DFT results

r²SCAN+U run on NASICON-type MnTi₄P₆O₂₄ finished: cell volume (hexagonal axes) = 1339 Å³, number of formula units Z = 3
MACE-MPA-0 (machine-learned potential) run on Ba2MnMoO6 (P4/mmm) finished: cell volume = 142.7 Å³, number of atoms in the cell = 10
GAM run on HgZn8 (I4/mmm) finished: cell volume = 304.0 Å³, number of atoms in the cell = 18
PBEsol run on NbTi₂C₂Si (#187) finished: cell volume (12 atoms) = 144.5 Å³
r²SCAN+rVV10 run on Sc₃BiO₄Cl₄ (#35) finished: cell volume (Z = 2) = 469.0 Å³, volume per atom = 19.54 Å³
PET-OMat-S (machine-learned potential) run on PbSnTe2 (R-3m) finished: cell volume (hexagonal axes, 12 atoms) = 410.7 Å³, volume per atom = 34.23 Å³
PET-OMAD-S (machine-learned potential) run on Bi₂MgO₆ (#162) finished: cell volume = 116.2 Å³, number of atoms in the cell = 9
PBEsol run on ZnSe (#181) finished: cell volume = 120.9 Å³, number of formula units Z = 3